Calculated properties

tetragonal MgIn2SnAs4 [I-42m, tetragonal], Al replacing Mg, Δμ at the growth limit of lowest defect ΔH_f by r2SCAN+rVV10 with HSE06 band edges -> charge-state +1 formation energy (E_F at the VB maximum) -0.48 eV, charge-state 0 formation energy (E_F at the VB maximum) 0.42 eV
tetragonal SrCuSF [P4/nmm, tetragonal], La replacing Sr, Δμ at the growth limit of lowest defect ΔH_f by r2SCAN with HSE06 band edges (remark: further charges may be stable) -> charge-state +1 formation energy (E_F at the VB maximum) -0.50 eV
monoclinic Bi2AsS2 [C2/m, monoclinic], P replacing S, 4i site at (0.47, 0, 0.76), under the growth conditions most favorable for the defect by r2SCAN+rVV10 with HSE06 band edges -> charge-state 0 formation energy (E_F at the VB maximum) 0.91 eV, charge-state -1 formation energy (E_F at the VB maximum) 0.92 eV
rhombohedral Sn3TeSe8 [R-3m, rhombohedral], F replacing Se, 18h site at (0.16, 0.84, 0.08), under the most favorable growth conditions for the defect by r2SCAN+rVV10 with HSE06 band edges -> charge-state +1 formation energy (E_F at the VB maximum) 0.14 eV, charge-state 0 formation energy (E_F at the VB maximum) 0.43 eV
monoclinic BaSc2Si3O10 [P2_1/m, monoclinic], Si-on-Sc antisite defect, Δμ at the growth limit of lowest defect ΔH_f by r2SCAN with HSE06 band edges (remark: further charges may be stable) -> charge-state +1 formation energy (E_F at the VB maximum) -1.52 eV, charge-state 0 formation energy (E_F at the VB maximum) 3.29 eV, charge-state -1 formation energy (E_F at the VB maximum) 7.93 eV
tetragonal Ta4Co5As5 [I-4, tetragonal], O replacing As, Wyckoff position 2c at (0, 0.5, 0.25), growth conditions giving the defect its lowest formation energy by r2SCAN with HSE06 band edges -> charge-state +1 formation energy (E_F at the VB maximum) 4.33 eV, charge-state 0 formation energy (E_F at the VB maximum) 5.11 eV, charge-state -1 formation energy (E_F at the VB maximum) 6.04 eV, charge-state -2 formation energy (E_F at the VB maximum) 7.78 eV, charge-state -3 formation energy (E_F at the VB maximum) 9.69 eV
monoclinic GaNbO4 [C2/m, monoclinic], F replacing O, 4i site at (0.14, 0, 0.02), under the growth conditions most favorable for the defect by r2SCAN with HSE06 band edges (remark: further charges may be stable) -> charge-state +1 formation energy (E_F at the VB maximum) -3.14 eV, charge-state -1 formation energy (E_F at the VB maximum) 6.84 eV
Ag2CdSiS4 [Pmn21], Cd on Ag's site, in the growth that favours it most by r2SCAN with HSE06 band edges -> charge-state +1 formation energy (E_F at the VB maximum) -0.66 eV, charge-state 0 formation energy (E_F at the VB maximum) 1.51 eV, charge-state -1 formation energy (E_F at the VB maximum) 3.85 eV
orthorhombic Sc2TeS2 [Immm, orthorhombic], Sc-site vacancy, Δμ at the growth limit of lowest defect ΔH_f by r2SCAN+rVV10 with HSE06 band edges (remark: further charges may be stable) -> charge-state +3 formation energy (E_F at the VB maximum) 3.07 eV, charge-state +1 formation energy (E_F at the VB maximum) 2.90 eV, charge-state -1 formation energy (E_F at the VB maximum) 3.84 eV, charge-state -2 formation energy (E_F at the VB maximum) 4.05 eV, charge-state -3 formation energy (E_F at the VB maximum) 4.49 eV
Zn2SnSiAs4 [I-4], Al on Sn's site, in the growth that favours it most by r2SCAN with HSE06 band edges -> charge-state 0 formation energy (E_F at the VB maximum) 0.49 eV, charge-state -1 formation energy (E_F at the VB maximum) 0.52 eV
2H-WSe2, As replacing W, Δμ at the growth limit of lowest defect ΔH_f by r2SCAN+rVV10 with HSE06 band edges (remark: further charges may be stable) -> charge-state +1 formation energy (E_F at the VB maximum) 2.93 eV, charge-state 0 formation energy (E_F at the VB maximum) 2.87 eV, charge-state -1 formation energy (E_F at the VB maximum) 3.40 eV
bixbyite In2O3, Br replacing O, Δμ at the growth limit of lowest defect ΔH_f by r2SCAN with HSE06 band edges (remark: further charges may be stable) -> charge-state +1 formation energy (E_F at the VB maximum) 0.12 eV, charge-state 0 formation energy (E_F at the VB maximum) 2.69 eV
triclinic Ru3Al2Si3 [P-1, triclinic], Al-site vacancy, 2i site at (0.42, 0.67, 0.06), under the growth conditions most favorable for the defect by r2SCAN with HSE06 band edges -> charge-state 0 formation energy (E_F at the VB maximum) 1.94 eV, charge-state -1 formation energy (E_F at the VB maximum) 1.94 eV, charge-state -2 formation energy (E_F at the VB maximum) 1.95 eV, charge-state -3 formation energy (E_F at the VB maximum) 1.97 eV
AgCuAl2Te4 [I-4], Ag vacancy, in the growth that favours it most by r2SCAN+rVV10 with HSE06 band edges -> charge-state 0 formation energy (E_F at the VB maximum) 0.62 eV, charge-state -1 formation energy (E_F at the VB maximum) 0.70 eV
HfZrO4 [Cmmm], Al on Zr's site, in the growth that favours it most by r2SCAN with HSE06 band edges -> charge-state +1 formation energy (E_F at the VB maximum) 2.04 eV, charge-state 0 formation energy (E_F at the VB maximum) 2.16 eV, charge-state -1 formation energy (E_F at the VB maximum) 3.15 eV
orthorhombic Zn2AlO2N [Cmc2_1, orthorhombic], O-on-N antisite defect, reservoirs: phases into which the host would decompose by r2SCAN with HSE06 band edges (remark: further charges may be stable) -> charge-state +1 formation energy (E_F at the VB maximum) -2.00 eV
cubic Au3NbTe4 [P-43m, cubic], Nb-site vacancy, Δμ at the growth limit of lowest defect ΔH_f by r2SCAN+rVV10 with HSE06 band edges (remark: further charges may be stable) -> charge-state +1 formation energy (E_F at the VB maximum) 2.17 eV, charge-state 0 formation energy (E_F at the VB maximum) 2.52 eV, charge-state -1 formation energy (E_F at the VB maximum) 2.78 eV, charge-state -2 formation energy (E_F at the VB maximum) 3.35 eV, charge-state -3 formation energy (E_F at the VB maximum) 4.12 eV, charge-state -4 formation energy (E_F at the VB maximum) 5.30 eV
cubic Y2O3 [Ia-3], Mn on Y's site, site 8a at 0 0 0, in the growth that favours it most by r2SCAN with HSE06 band edges -> charge-state -1 formation energy (E_F at the VB maximum) 4.33 eV, charge-state -2 formation energy (E_F at the VB maximum) 10.02 eV
marcasite-type RuSb2, Ru-site vacancy, Δμ at the growth limit of lowest defect ΔH_f by r2SCAN with HSE06 band edges (remark: further charges may be stable) -> charge-state +2 formation energy (E_F at the VB maximum) 2.07 eV, charge-state +1 formation energy (E_F at the VB maximum) 1.76 eV, charge-state 0 formation energy (E_F at the VB maximum) 1.51 eV, charge-state -1 formation energy (E_F at the VB maximum) 2.29 eV
CdZn7Se8 [F-43m], Zn on Cd's site, in the growth that favours it most by r2SCAN with HSE06 band edges (remark: Its formation energy is below zero at every Fermi level, so either the crystal takes up this defect in bulk, or a competing phase that would limit it isn't listed) -> charge-state 0 formation energy (E_F at the VB maximum) -0.24 eV
SrCa3Ge2 [Pmc21], Ca on Sr's site, in the growth that favours it most by r2SCAN with HSE06 band edges -> charge-state 0 formation energy (E_F at the VB maximum) -0.01 eV
tetragonal CuZn2AlTe4 [I-42m, tetragonal], H interstitial, Δμ at the growth limit of lowest defect ΔH_f by r2SCAN+rVV10 with HSE06 band edges -> charge-state +1 formation energy (E_F at the VB maximum) 1.25 eV, charge-state -1 formation energy (E_F at the VB maximum) 2.81 eV, charge-state -2 formation energy (E_F at the VB maximum) 5.83 eV, charge-state -3 formation energy (E_F at the VB maximum) 8.10 eV
CuAu-ordered GaAlN2, vanadium replacing Ga, Δμ at the growth limit of lowest defect ΔH_f by r2SCAN with HSE06 band edges -> charge-state +2 formation energy (E_F at the VB maximum) -2.33 eV, charge-state +1 formation energy (E_F at the VB maximum) -0.76 eV, charge-state 0 formation energy (E_F at the VB maximum) 1.62 eV, charge-state -1 formation energy (E_F at the VB maximum) 6.07 eV
ZnWO4 [P2/c], F on O's site, site 4g at 0.28 0.39 0.06, in the growth that favours it most by r2SCAN with HSE06 band edges (remark: further charges may be stable) -> charge-state +1 formation energy (E_F at the VB maximum) -2.95 eV
orthorhombic LaCuHf2N4 [Cmcm, orthorhombic], C replacing N, 4a site (0, 0, 0), in equilibrium with the host's decomposition products by r2SCAN with HSE06 band edges (remark: further charges may be stable) -> charge-state -1 formation energy (E_F at the VB maximum) 4.62 eV
cubic In7AlP8 [F-43m, cubic], P-on-In antisite defect, Wyckoff 4a (0, 0, 0), at the chemical potential limit that most favors the defect by r2SCAN+rVV10 with HSE06 band edges (remark: further charges may be stable) -> charge-state +2 formation energy (E_F at the VB maximum) -0.33 eV, charge-state +1 formation energy (E_F at the VB maximum) 0.64 eV, charge-state 0 formation energy (E_F at the VB maximum) 1.87 eV
orthorhombic MgTe2O5 [Pbcn, orthorhombic], H interstitial, Δμ at the growth limit of lowest defect ΔH_f by r2SCAN with HSE06 band edges (remark: further charges may be stable) -> charge-state +1 formation energy (E_F at the VB maximum) -0.57 eV, charge-state -1 formation energy (E_F at the VB maximum) 3.50 eV
monoclinic RuPSe [P2_1/c, monoclinic], F replacing Se, Δμ at the growth limit of lowest defect ΔH_f by r2SCAN with HSE06 band edges -> charge-state +1 formation energy (E_F at the VB maximum) 1.77 eV, charge-state 0 formation energy (E_F at the VB maximum) 2.08 eV, charge-state -1 formation energy (E_F at the VB maximum) 2.75 eV
tetragonal Zn2TeSe [P-4m2, tetragonal], Te-on-Se antisite defect, Δμ at the growth limit of lowest defect ΔH_f by r2SCAN+rVV10 with HSE06 band edges -> charge-state 0 formation energy (E_F at the VB maximum) -0.01 eV
CuHg2AlS4 [I-4], Sm on Hg's site, site 2c at 0 0.5 0.25, in the growth that favours it most by r2SCAN with HSE06 band edges -> charge-state +1 formation energy (E_F at the VB maximum) 0.21 eV, charge-state 0 formation energy (E_F at the VB maximum) 1.54 eV, charge-state -1 formation energy (E_F at the VB maximum) 3.59 eV
orthorhombic CuGaSeS [I2_12_12_1, orthorhombic], F replacing Se, Δμ at the growth limit of lowest defect ΔH_f by r2SCAN with HSE06 band edges -> charge-state +1 formation energy (E_F at the VB maximum) 0.70 eV, charge-state 0 formation energy (E_F at the VB maximum) 2.00 eV, charge-state -1 formation energy (E_F at the VB maximum) 2.85 eV
orthorhombic CsCuS4 [P2_12_12_1, orthorhombic], S-site vacancy, Wyckoff 4a (0.18, 0.9, 0.1), at the chemical potential limit that most favors the defect by r2SCAN+rVV10 with HSE06 band edges (remark: further charges may be stable) -> charge-state 0 formation energy (E_F at the VB maximum) 0.81 eV, charge-state -1 formation energy (E_F at the VB maximum) 2.57 eV, charge-state -2 formation energy (E_F at the VB maximum) 4.69 eV